Computed values

HSE06 with spin–orbit coupling run on Ba3Te2O9 (P6_3/mmc, hexagonal), positive charge carriers (holes) finished: Seebeck coefficient S at T = 300 K and doping concentration 1e+18 cm⁻³ = 648 μV K⁻¹, Seebeck coefficient S at T = 300 K and doping concentration 1e+19 cm⁻³ = 451 μV K⁻¹, Seebeck coefficient S at T = 300 K and doping concentration 1e+20 cm⁻³ = 266 μV K⁻¹, Seebeck coefficient S at T = 300 K and doping concentration 1e+21 cm⁻³ = 114 μV K⁻¹
r²SCAN with spin–orbit coupling run on disodium phosphate (P2_1/c, monoclinic), mobile electrons finished: Seebeck coefficient S at T = 300 K and doping concentration 1e+18 cm⁻³ = -406 μV K⁻¹, Seebeck coefficient S at T = 300 K and doping concentration 1e+19 cm⁻³ = -215 μV K⁻¹, Seebeck coefficient S at T = 300 K and doping concentration 1e+20 cm⁻³ = -69 μV K⁻¹
HSE06 with spin–orbit coupling run on Sr2SiS4 (P2_1/m, monoclinic), mobile electrons finished: Seebeck coefficient S at T = 300 K and doping concentration 1e+18 cm⁻³ = -484 μV K⁻¹, Seebeck coefficient S at T = 300 K and doping concentration 1e+19 cm⁻³ = -288 μV K⁻¹, Seebeck coefficient S at T = 300 K and doping concentration 1e+20 cm⁻³ = -115 μV K⁻¹, Seebeck coefficient S at T = 300 K and doping concentration 1e+21 cm⁻³ = -33 μV K⁻¹
r²SCAN with spin–orbit coupling run on TaNiP2 (Pnma, orthorhombic), mobile electrons (remark: The undoped crystal's own electrons and holes change the coefficient by 10 μV/K or more up to 10²¹ per cm³ at 300 K, up to 10²¹ at 600 K and up to 10²¹ at 900 K, and the second set's often at heavier doping and lower temperature too. Those values, of which some even have their sign reversed, hang on the overlap, and on giving electrons and holes the same relaxation time. r2SCAN can close a real gap) finished: Seebeck coefficient S at T = 300 K and doping concentration 1e+21 cm⁻³ = 9 μV K⁻¹
HSE06 with spin–orbit coupling run on Zn2InGaO5 (P6_3/mmc, hexagonal), mobile electrons finished: Seebeck coefficient S at T = 300 K and doping concentration 1e+18 cm⁻³ = -313 μV K⁻¹, Seebeck coefficient S at T = 300 K and doping concentration 1e+19 cm⁻³ = -136 μV K⁻¹
HSE06 with spin–orbit coupling run on barium fluorosilicate (R-3m, rhombohedral), positive charge carriers (holes) finished: Seebeck coefficient S at T = 300 K and doping concentration 1e+18 cm⁻³ = 658 μV K⁻¹, Seebeck coefficient S at T = 300 K and doping concentration 1e+19 cm⁻³ = 460 μV K⁻¹, Seebeck coefficient S at T = 300 K and doping concentration 1e+20 cm⁻³ = 265 μV K⁻¹, Seebeck coefficient S at T = 300 K and doping concentration 1e+21 cm⁻³ = 99 μV K⁻¹
HSE06 with spin–orbit coupling run on calcium hydrogen difluoride (Fddd, orthorhombic), mobile electrons finished: Seebeck coefficient S at T = 300 K and doping concentration 1e+18 cm⁻³ = -422 μV K⁻¹, Seebeck coefficient S at T = 300 K and doping concentration 1e+19 cm⁻³ = -229 μV K⁻¹, Seebeck coefficient S at T = 300 K and doping concentration 1e+20 cm⁻³ = -77 μV K⁻¹
HSE06 with spin–orbit coupling run on Lu4Hf3O12 (P-1, triclinic), mobile electrons finished: Seebeck coefficient S at T = 300 K and doping concentration 1e+18 cm⁻³ = -480 μV K⁻¹, Seebeck coefficient S at T = 300 K and doping concentration 1e+19 cm⁻³ = -289 μV K⁻¹, Seebeck coefficient S at T = 300 K and doping concentration 1e+20 cm⁻³ = -148 μV K⁻¹, Seebeck coefficient S at T = 300 K and doping concentration 1e+21 cm⁻³ = -58 μV K⁻¹
HSE06 with spin–orbit coupling run on niobium diphosphide (C2/m, monoclinic), positive charge carriers (holes) finished: Seebeck coefficient S at T = 300 K and doping concentration 1e+18 cm⁻³ = 25 μV K⁻¹, Seebeck coefficient S at T = 300 K and doping concentration 1e+19 cm⁻³ = 28 μV K⁻¹, Seebeck coefficient S at T = 300 K and doping concentration 1e+20 cm⁻³ = 44 μV K⁻¹, Seebeck coefficient S at T = 300 K and doping concentration 1e+21 cm⁻³ = 30 μV K⁻¹
r²SCAN with spin–orbit coupling run on magnesium orthosilicate (Cmc2_1, orthorhombic), mobile electrons finished: Seebeck coefficient S at T = 300 K and doping concentration 1e+18 cm⁻³ = -373 μV K⁻¹, Seebeck coefficient S at T = 300 K and doping concentration 1e+19 cm⁻³ = -185 μV K⁻¹, Seebeck coefficient S at T = 300 K and doping concentration 1e+20 cm⁻³ = -54 μV K⁻¹
HSE06 with spin–orbit coupling run on Cu2ZrTeSeS (C2/m, monoclinic), positive charge carriers (holes) finished: Seebeck coefficient S at T = 300 K and doping concentration 1e+18 cm⁻³ = 416 μV K⁻¹, Seebeck coefficient S at T = 300 K and doping concentration 1e+19 cm⁻³ = 225 μV K⁻¹, Seebeck coefficient S at T = 300 K and doping concentration 1e+20 cm⁻³ = 65 μV K⁻¹
r²SCAN with spin–orbit coupling run on AgZn2InTe4 (I-42m, tetragonal), positive charge carriers (holes) (remark: The undoped crystal's own electrons and holes change the coefficient by 10 μV/K or more up to 10¹⁸ per cm³ at 900 K, and the second set's often at heavier doping and lower temperature too. Those values hang on the gap, and on giving electrons and holes the same relaxation time. r2SCAN usually makes a gap too narrow. HSE06 gives these bands a gap of 1.28 eV) finished: Seebeck coefficient S at T = 300 K and doping concentration 1e+18 cm⁻³ = 420 μV K⁻¹, Seebeck coefficient S at T = 300 K and doping concentration 1e+19 cm⁻³ = 244 μV K⁻¹, Seebeck coefficient S at T = 300 K and doping concentration 1e+20 cm⁻³ = 107 μV K⁻¹, Seebeck coefficient S at T = 300 K and doping concentration 1e+21 cm⁻³ = 31 μV K⁻¹
r²SCAN with spin–orbit coupling run on Rb2GeS3 (C2/m), holes finished: Seebeck coefficient S at T = 300 K and doping concentration 1e+18 cm⁻³ = 644 μV K⁻¹, Seebeck coefficient S at T = 300 K and doping concentration 1e+19 cm⁻³ = 447 μV K⁻¹, Seebeck coefficient S at T = 300 K and doping concentration 1e+20 cm⁻³ = 259 μV K⁻¹, Seebeck coefficient S at T = 300 K and doping concentration 1e+21 cm⁻³ = 109 μV K⁻¹
r²SCAN with spin–orbit coupling run on CaBO2(OH) (P2_1/c, monoclinic), mobile electrons finished: Seebeck coefficient S at T = 300 K and doping concentration 1e+18 cm⁻³ = -411 μV K⁻¹, Seebeck coefficient S at T = 300 K and doping concentration 1e+19 cm⁻³ = -220 μV K⁻¹, Seebeck coefficient S at T = 300 K and doping concentration 1e+20 cm⁻³ = -71 μV K⁻¹
HSE06 with spin–orbit coupling run on RbSc(SO4)2 (P-3m1, trigonal), positive charge carriers (holes) finished: Seebeck coefficient S at T = 300 K and doping concentration 1e+18 cm⁻³ = 785 μV K⁻¹, Seebeck coefficient S at T = 300 K and doping concentration 1e+19 cm⁻³ = 587 μV K⁻¹, Seebeck coefficient S at T = 300 K and doping concentration 1e+20 cm⁻³ = 388 μV K⁻¹, Seebeck coefficient S at T = 300 K and doping concentration 1e+21 cm⁻³ = 190 μV K⁻¹
HSE06 run on HoSF (P4/nmm, tetragonal), positive charge carriers (holes) finished: Seebeck coefficient S at T = 300 K and doping concentration 1e+18 cm⁻³ = 570 μV K⁻¹, Seebeck coefficient S at T = 300 K and doping concentration 1e+19 cm⁻³ = 373 μV K⁻¹, Seebeck coefficient S at T = 300 K and doping concentration 1e+20 cm⁻³ = 185 μV K⁻¹, Seebeck coefficient S at T = 300 K and doping concentration 1e+21 cm⁻³ = 38 μV K⁻¹